Computed values

## triclinic MoSe₄At [No. 2]
r2SCAN+rVV10 results
E_f: -0.3 eV atom⁻¹

## rhombohedral Ni₃Se₂ (011̄2) on top of rhombohedral Ba₃W₂O₉ (011̄2)
r2SCAN+rVV10 results
shortest interfacial contact distance: 1.98 angstrom
interface dipole barrier: 0.555 eV

## rhombohedral BiCa₂SbO₆ [No. 148]
r2SCAN meta-GGA results
highest polar LO phonon frequency: 679 cm⁻¹

## cubic PdYBa₂O₆ [No. 225]
r2SCAN meta-GGA results
plasma frequency: 1.40 eV
Fermi-surface rms average of v_F: 1.46 ×10⁵ m/s
product of resistivity and mean free path: 38.2 ×10⁻¹⁶ Ω m²
spin polarisation of the current: -100 %

## amorphous Hf75Nb25 oxide
r2SCAN+rVV10 results
remark: a learned potential made the glass; this method failed its lab check; its conductivities tend to be low
κ_AF at room temperature: 0.838 W m-1 K-1
D_th at room temperature: 0.332 mm²/s

## monoclinic Zn₄AuAg [No. 12]
r2SCAN meta-GGA results
ρλ product along the least favorable axis: 14.6 ×10⁻¹⁶ Ω m²

## (001) tetragonal Zn₄RuY₂ surface [No. 129], top layer half a plane of Y, then Y
r2SCAN meta-GGA results
WF: 2.9 eV

## amorphous Zr-La-Y-O (cation ratio Zr:La:Y = 47:28:25)
r2SCAN+rVV10 results
remark: a learned potential made the glass
c_v (harmonic, 100 K): 0.177 kJ/(kg K)
c_v (harmonic, 150 K): 0.268 kJ/(kg K)
c_v (harmonic, 200 K): 0.334 kJ/(kg K)
c_v (harmonic, 250 K): 0.380 kJ/(kg K)
c_v (harmonic, 300 K): 0.413 kJ/(kg K)
c_v (harmonic, 400 K): 0.452 kJ/(kg K)

## tetragonal SnMgCa [No. 129], at 600 kelvin
r2SCAN meta-GGA results
phonon thermal conductivity (κ_ph): 2.1 W m-1 K-1
monoisotopic lattice thermal conductivity: 2.2 W m-1 K-1
lattice thermal conductivity at a grain size of 100 nm: 1.7 W m-1 K-1
phononic thermal diffusivity: 1.4 mm²/s
heat capacity at constant volume (C_v): 1.49 MJ/(m³ K)
C_v-weighted anharmonic phonon linewidth as % of frequency: 2.9

## Nb3Ir2SnO [Fd-3m]
r2SCAN meta-GGA results
D_calc: 12.25 g/cm^3
decomposition energy ΔE_d (compound minus competing phases): 232 meV atom⁻¹
cohesive energy: 6.51 eV atom⁻¹
DOS at E_F: 0.63 per eV per atom

## Y on InAs(110)
r2SCAN meta-GGA results
interfacial energy: -3.99 J m⁻²

## monoclinic PtVSe₄ [No. 12]
r2SCAN+rVV10 results
magnetic moment: 0.2 μ_B/atom

## rhombohedral AuNa₃Te₂ [No. 167]
DD-r2SCANH results
calculated smallest direct gap: 3.722 eV

## orthorhombic GaIn₂Sb₃ [No. 44]
PET-OMat-S (machine-learned potential) results
minimum optical phonon frequency ω_min at the Γ point (imaginary modes negative): 35.54 cm⁻¹

## Ba2ZnSc(BO3)3 [P-1]
r2SCAN meta-GGA results
atomic volume: 13 Å3/atom

## hexagonal InLaS₂ [No. 194]
MACE-MPA-0 (machine-learned potential) results
E_f: -1.4 eV atom⁻¹